{"formula": "CNbTi2", "sg": "C2/m", "xc": "DFT-HSE06", "unit cell volume [Å³]": 113.0, "number of formula units Z": 2, "volume per atom [Å³]": 14.13}
{"formula": "CoSbV", "sg": "F-43m", "xc": "DFT-r2SCAN", "unit cell volume (12 atoms) [Å³]": 196.3, "volume per atom [Å³]": 16.36}
{"formula": "Ni3Pd2Sn2", "sg": "R-3m", "xc": "HISS+SOC", "unit cell volume (hexagonal axes) [Å³]": 300.8, "number of formula units Z": 3}
{"formula": "Te6TlY2", "sg": "I4/mmm", "xc": "vdW-DF-cx", "unit cell volume (Z = 2) [Å³]": 555.5, "volume per atom [Å³]": 30.86}
{"formula": "7M-calcium pyrotantalate", "xc": "DFT-PBEsol", "unit cell volume [Å³]": 3939, "number of formula units Z": 28}
{"formula": "C4CoSc3", "sg": "Immm", "xc": "SevenNet-0 (machine-learned potential)", "unit cell volume (Z = 2) [Å³]": 179.0, "volume per atom [Å³]": 11.19}
{"formula": "SrPd2Ge2", "sg": "I4/mmm", "xc": "PET-OMat-S (machine-learned potential)", "unit cell volume [Å³]": 205.4, "number of atoms in the cell": 10}
{"formula": "VMn2Co3As3", "sg": "Amm2", "xc": "DFT-r2SCAN", "unit cell volume [Å³]": 238.5, "number of formula units Z": 2}
{"formula": "AgS2Sc", "sg": "P3m1", "xc": "DFT-r2SCAN", "unit cell volume [Å³]": 83.59, "number of atoms in the cell": 4}
{"formula": "GeO4Sn2", "sg": "I4/mcm", "xc": "r2SCAN+rVV10", "unit cell volume [Å³]": 419.4, "number of atoms in the cell": 28}
{"formula": "CsH6IrKRb", "sg": "F-43m", "xc": "DFT-PBEsol", "unit cell volume [Å³]": 649.8, "number of formula units Z": 4}
{"formula": "Ga2Mo3Te6W3", "sg": "P-6", "xc": "r2SCAN+rVV10", "unit cell volume [Å³]": 338.9, "number of formula units Z": 1}
{"formula": "Ag2BRbS3", "sg": "Pmmn", "xc": "DFT-r2SCAN", "unit cell volume [Å³]": 323.4, "number of formula units Z": 2}
{"formula": "IrAg", "sg": "Pmmn", "xc": "DFT-r2SCAN", "unit cell volume (80 atoms) [Å³]": 1250}
{"formula": "triclinic ruthenium tetraphosphide", "xc": "DFT-r2SCAN", "unit cell volume (15 atoms) [Å³]": 234.9, "volume per atom [Å³]": 15.66}
{"formula": "Al3Ir", "sg": "P63/mmc", "xc": "PET-OMAD-S (machine-learned potential)", "unit cell volume [Å³]": 114.3, "number of formula units Z": 2, "volume per atom [Å³]": 14.28}
{"formula": "W", "sg": "Im-3m", "xc": "SCAN+rVV10", "unit cell volume [Å³]": 31.23, "number of atoms in the cell": 2, "volume per atom [Å³]": 15.61}
{"formula": "V2Cr4Zn3C3", "sg": "C2/c", "xc": "DFT-r2SCAN", "unit cell volume (48 atoms) [Å³]": 552.0}
{"formula": "GeRu2Si", "sg": "P21", "xc": "DFT-PBEsol", "unit cell volume [Å³]": 108.0, "number of formula units Z": 2}
{"formula": "Rb2UF6", "sg": "P-62m", "xc": "LDA+U", "unit cell volume [Å³]": 141.1, "number of atoms in the cell": 9}
{"formula": "Na2TeO3", "sg": "P-3", "xc": "MACE-MPA-0 (machine-learned potential)", "unit cell volume [Å³]": 188.7, "number of formula units Z": 2}
{"formula": "K2AuAs", "sg": "Cmcm", "xc": "PET-MAD-S 1.6 (machine-learned potential)", "unit cell volume [Å³]": 471.2, "number of formula units Z": 4}
{"formula": "AsGa3In3N5", "sg": "Pm", "xc": "PET-MAD-S 1.6 (machine-learned potential)", "unit cell volume (Z = 2) [Å³]": 373.3, "volume per atom [Å³]": 15.56}
{"formula": "AuNiZr2", "sg": "Pmc21", "xc": "DFT-HSE06", "unit cell volume (Z = 2) [Å³]": 147.8}
{"formula": "Li2Mn3Ga2Te8", "sg": "P-4", "xc": "DFT-r2SCAN", "unit cell volume [Å³]": 464.5, "number of atoms in the cell": 15, "volume per atom [Å³]": 30.97}
{"formula": "Ge2PtSe2Te2", "sg": "C2/m", "xc": "DFT (LDA)", "remark": "doubtful: it relaxed to a cell whose proportions differ from the given one's by over 8%", "unit cell volume [Å³]": 331.2, "number of formula units Z": 2, "volume per atom [Å³]": 23.66}
{"formula": "Pb5C3Ge2", "sg": "P3m1", "xc": "DFT-r2SCAN", "unit cell volume (10 atoms) [Å³]": 236.9}
{"formula": "GaIn5N6", "sg": "Cm", "xc": "MACE-MPA-0 (machine-learned potential)", "unit cell volume (Z = 2) [Å³]": 368.2}
{"formula": "C3H4O2Se", "sg": "P-1", "xc": "r2SCAN+rVV10", "unit cell volume (Z = 2) [Å³]": 223.2}
{"formula": "CsBH4 (caesium borohydride)", "sg": "F-43m", "xc": "DFT-HSE06", "unit cell volume [Å³]": 402.2, "number of formula units Z": 4, "volume per atom [Å³]": 16.76}
{"formula": "NaBiS2 (sodium bismuth sulfide)", "sg": "P4/mmm", "xc": "DFT-PBE", "unit cell volume (Z = 1) [Å³]": 93.25, "volume per atom [Å³]": 23.31}
{"formula": "Ag3Zr2", "sg": "P4/nmm", "xc": "MACE-MPA-0 (machine-learned potential)", "unit cell volume (Z = 2) [Å³]": 195.7}